Computed values

| formula | symmetry | method | result |
|---|---|---|---|
| MgZnGa | Amm2 | r²SCAN | nearest neighbours (Zn–Ga) 2.57 Å; nearest neighbours (Mg–Ga) 2.83 Å |
| Zr2GaP | P21/m | r²SCAN | nearest neighbours (Ga–P) 2.53 Å; nearest neighbours (Zr–P) 2.68 Å |